tetragonal RuCo2AlC in P4/mmm, #123 by DFT-LDA → calculated VBM–CBM gap 0.0 eV
tetragonal Hf4RhCu in P4/mmm, #123, neutral vacant Hf site (Va_Hf) (next to 4 Cu and 9 Hf), 24-atom cell, μ_i = μ_i(pure element) by MACE-MPA-0 (machine-learned potential) → formation energy 2.8 eV
tetragonal V5S4 in I4/m, #87, dilute Cu impurity by r2SCAN meta-GGA (remark: it replaces S; with a chemical potential of -2.64 eV for the replaced atom) → heat of solution with respect to the pure elemental solute 1.33 eV
monoclinic CaAg2InCl8 in P2/m, #10 by r2SCAN+rVV10 shifted to the HSE06 gap → long-wavelength refractive index 2.76, optical dielectric constant 7.61, optical constant n at 589 nm 2.05, Δn(λ → ∞) 2.005, 589 nm birefringence 0.477, lowest photon energy with direct absorption coefficient α_dir ≥ 1 μm⁻¹ 0.73 eV
ScTaNb2C4 in P2/m by r2SCAN meta-GGA → stiffness matrix element C46 26.5 GPa
monoclinic Zn2GaAsO6 in C2/c, #15 by r2SCAN meta-GGA → splitting of the top two valence bands 0.00 eV
tetragonal CdZnSi2As4 in I-4, #82 by HSE06 with spin–orbit coupling → conductivity-to-relaxation-time ratio (undoped, a direction, 900 K) 0.00021 ×10¹⁸ per Ω m s, intrinsic σ/τ along c at 900 K 0.00018 ×10¹⁸ per Ω m s
tetragonal Ta4NbRu3 in P4/mmm, #123 by r2SCAN meta-GGA → ε″ (interband, 0.5 eV) 61, ε″ (interband, 0.75 eV) 49, ε″ (interband, 1 eV) 39, ε″ (interband, 1.25 eV) 34, ε″ (interband, 1.5 eV) 33, ε″ (interband, 2 eV) 45
hexagonal Sc2Pd3Ag3(10-10) surface in P6_3/mmc, #194 by r2SCAN meta-GGA → surface energy γ 1.2 J/m²
tetragonal Pb2ZrTiO6 in P4mm, #99 by r2SCAN meta-GGA → bulk modulus divided by modulus of rigidity 2.30, speed of sound (longitudinal) 4.67 km s⁻¹, transverse sound velocity 2.45 km s⁻¹, mean sound speed 2.74 km s⁻¹, θ_Debye 340 K, minimum phonon thermal conductivity 0.93 W/(m K)
β-Na2CuP2O7 by r2SCAN+U → EFG tensor eigenvalue V_zz for Na -1.02 ×10²¹ V/m², η of the EFG at Na 0.70, unsigned quadrupole coupling constant (QCC) of Na 2.57 MHz, frequency of the uppermost Na NQR line 1.39 MHz, EFG tensor eigenvalue V_zz for Cu -10.4 ×10²¹ V/m², η of the EFG at Cu 0.13
rhombohedral CdInSbS in R3m, #160, electrons as charge carriers by HSE06 with spin–orbit coupling → (S²σ/τ)_max at T = 300 K subject to abs(S) ≥ 100 μV/K 0.87 ×10¹⁰ W/(m K² s), (S²σ/τ)_max at T = 600 K subject to abs(S) ≥ 100 μV/K 3.3 ×10¹⁰ W/(m K² s), (S²σ/τ)_max at T = 900 K subject to abs(S) ≥ 100 μV/K 6.6 ×10¹⁰ W/(m K² s)
monoclinic KSH in P2_1/m, #11 by r2SCAN meta-GGA → unsigned quadrupole coupling constant (QCC) of H 0.158 MHz, frequency of the uppermost H NQR line 0.118 MHz, EFG tensor eigenvalue V_zz for S 19.5 ×10²¹ V/m², η of the EFG at S 0.00, unsigned quadrupole coupling constant (QCC) of S 32.7 MHz, frequency of the uppermost S NQR line 16.3 MHz
monoclinic Ba3Fe2Ta6O21 in C2/c, #15 by r2SCAN+U → mean Bader effective charge Q_B of Ba 1.68 e, mean Bader effective charge Q_B of Fe 1.97 e, mean Bader effective charge Q_B of Ta 3.02 e, mean Bader effective charge Q_B of O -1.29 e
hexagonal Mg3RuRh2Sn3 in P-62m, #189 by r2SCAN meta-GGA → volume 18 Å^3/atom
orthorhombic BaYCuSe3 in Cmcm, #63 by r2SCAN meta-GGA → elastic shear modulus 26 GPa, Young modulus 66 GPa
rhombohedral La2MgCo9 in R3m, #160 by r2SCAN meta-GGA → calculated VBM–CBM gap 0.0 eV
bilayer with WS2 on top of MoSSe by r2SCAN+rVV10 → binding energy between the layers 17.8 meV/Å^2, separation between the two sheets 3.50 Å, potential step due to the interface dipole 0.0284 eV
monoclinic Sr3Ir2As4 in C2/m, #12 by r2SCAN meta-GGA → optical dielectric constant (real part, 633 nm) -0.36, optical dielectric constant (imaginary part, 633 nm) 12
orthorhombic V2NiPt5 in Pbam, #55 by r2SCAN meta-GGA → mean Bader basin volume V_Bader of V 9.2 Å3, mean Bader basin volume V_Bader of Ni 10.8 Å3, mean Bader basin volume V_Bader of Pt 17.0 Å3
33R-SiC by LAK → calculated VBM–CBM gap 2.8 eV; vs measured: band gap 3.0 eV (33R)
Sr2MnN3 in Cmce by r2SCAN meta-GGA → average on-site plus induced spin moment μ_s per Mn 1.7 μB
cubic Cu3AsO4 in P-43m, #215 by HSE06 with spin–orbit coupling → 300 K thermoelectric power (TEP) without doping -450 μV K⁻¹, 600 K thermoelectric power (TEP) without doping -237 μV K⁻¹, 900 K thermoelectric power (TEP) without doping -180 μV K⁻¹
cubic Y2O3, C on the O site (C_O), growth conditions most conducive to defect formation by r2SCAN with HSE06 band edges (remark: further charges may be stable) → formation energy ΔE_f with the Fermi level at the center of the bandgap 3.27 eV
monoclinic Y4Te3S4 in C2/m, #12, positive charge carriers (holes) by HSE06 with spin–orbit coupling → highest power factor normalised by the relaxation time at 300 K 13 ×10¹⁰ W/(m K² s), highest power factor normalised by the relaxation time at 600 K 21 ×10¹⁰ W/(m K² s), highest power factor normalised by the relaxation time at 900 K 22 ×10¹⁰ W/(m K² s)
2H-MoS2, N–O defect pair (N_S–O_S) by HSE06 hybrid DFT (remark: N_S–O_S(0) has its parts in two layers) → binding energy E_b for p-type limit, E_F = E_v (> 0 is attractive) 0.00 eV, binding energy E_b for neutral defects (> 0 is attractive) 0.00 eV
trigonal Ga2SnS3 in P3m1, #156 by r2SCAN+rVV10 with independent particles and HSE06's gap, at long wavelengths → independent-particle birefringence Δn in the long-wavelength limit 0.150, long-wavelength refractive index (IPA) 2.58
hexagonal Hf3Pd2AuAl3 in P-62m, #189 by r2SCAN meta-GGA → EFG tensor eigenvalue V_zz for Hf -17.8 ×10²¹ V/m², η of the EFG at Hf 0.86, unsigned quadrupole coupling constant (QCC) of Hf 1452 MHz, frequency of the uppermost Hf NQR line 286 MHz, EFG tensor eigenvalue V_zz for Pd 1.32 ×10²¹ V/m², η of the EFG at Pd 0.00
delafossite SmCuO2, temperature: 300 by Boltzmann equation in r2SCAN+U → isotropically averaged lattice contribution to the thermal conductivity at 300 K (DFT+U, r2SCAN functional) 13.8 W/(m K), smallest principal value of the lattice thermal conductivity tensor at 300 K from the Boltzmann transport equation with r²SCAN+U 13.53 W/(m K), lattice thermal conductivity anisotropy κ_max/κ_min at 300 K (r2SCAN+U, BTE) 1.07, average phonon linewidth-to-frequency ratio at 300 K from the Boltzmann transport equation with r2SCAN+U 2.43 %, relative contribution of phonon coherences to the lattice thermal conductivity at 300 K (BTE, r2SCAN+U) 0.86 %
tetragonal Ag2HgGeTe4 in I-42m, #121 by r2SCAN meta-GGA → formation enthalpy -0.1 eV per atom
tetragonal Ba2BiTcO6 in I4/m, #87 by HSE06 hybrid DFT → calculated VBM–CBM gap 1.2 eV
Fm-3m Au (110) on F-43m ZnSe (110) by r2SCAN+rVV10 → smallest cross-interface atomic separation 2.55 Å, interface dipole potential step ΔV 0.0643 eV